DFT results

BEEF-vdW run on CuIn2AsSe2 [I-4m2], +3% biaxial strain in the (001) plane, other dimensions held finished: energy relative to the unstrained structure = 14.59 meV per atom, mean in-plane normal stress in the tension-positive convention = 2.697 GPa
DFT (PBEsol) run on Pd6NiBi [P4/mmm], -1% uniaxial strain along [001] finished: energy relative to the unstrained structure = 0.171 meV per atom, σ (uniaxial, tension positive) = -0.487 GPa
r2SCAN+SOC run on BaSr2CaTe4 [P2/m], +0.5% biaxial strain in the (100) plane finished: energy relative to the unstrained structure = 0.343 meV per atom, mean in-plane normal stress in the tension-positive convention = 0.287 GPa
DFT (PBEsol) run on alpha-TiAu, -2% biaxial strain in the (001) plane (remark: doubtful) finished: energy relative to the unstrained structure = 7.159 meV per atom